Calculated properties

Calculations on Ag<sub>2</sub>ScInS<sub>4</sub> (space group No. 166) with r²SCAN+rVV10 yield a unit cell volume (hexagonal axes, Z = 3) of 464.6 Å³. Calculations on B20 ReSi with rVV10 yield a unit cell volume (8 atoms) of 112.8 Å³ and a volume per atom of 14.10 Å³.